Simulation summary

According to r2SCAN+rVV10, Cd4PoTe3 (I-42m) has a total spin moment per formula unit of 0.00 μB.
According to r2SCAN+rVV10, monoclinic Zn$_{7}$BiO$_{3}$F$_{13}$ (P2$_{1}$, no. 4) has a total spin moment per formula unit of 0.00 μB.
At the r2SCAN meta-GGA level, LaAcO2Te (Cmcm) shows a total spin moment per formula unit of 0.00 μB.
At the r2SCAN meta-GGA level, LiMnSbO4 (P4322) shows a total spin moment per formula unit of 0.00 μB.
At the r2SCANh level, skutterudite Ru$_{4}$CeP$_{12}$ (remark: in its own antiferromagnetic order) shows a total spin moment per formula unit of 0.00 μB.
At the RPBE level, trigonal ReCoTa (P3m1, no. 156) (remark: another spin order may be lower) shows a total spin moment per formula unit of 2.16 μB.
According to r2SCAN meta-GGA, tetragonal Zn$_{2}$Au$_{4}$Pm (I4/mmm, no. 139) (remark: 4f moments left out) has a total spin moment per formula unit of 0.00 μB.
At the r2SCAN meta-GGA level, NbFeSn4 (P4/nbm) shows a total spin moment per formula unit of 0.00 μB.